{"compound": "boron impurity on the Si site at a graded Si(111)/SiO2 interface", "system": "1.95 x 10^14 cm^-2", "method": "HSE06 hybrid DFT", "remark": "a nearly equal site gives another shift; includes band bending; an idealized interface; this method failed its lab check", "upward shift of the SiO2 band edges relative to silicon caused by the dopant [eV]": 0.46}